Computed values

| crystal | space group | method | result | experimental value |
|---|---|---|---|---|
| LiSr₂Fe₂N₃ | No. 15 | HSE06 | calculated least direct gap 1.64 eV | - |
| Sr₂Si₅N₈ | No. 31 | SCAN | calculated least direct gap 3.64 eV | optical gap 4.4 eV (approximate, reflection spectrum) |
| SrGa₄O₇ | No. 15 | HSE06 | calculated least direct gap 4.35 eV; density 4.63 g/cm³; energy above competing phases -17 meV/atom | - |
| KCrP2Se4S3 | C2 | HSE06 | calculated least direct gap 2.66 eV | - |